Computed values

With r2SCAN, we obtain for K2TeO2F4 [I4/m, no. 87] a conventional cell volume (Z = 2) of 304.7 Å³.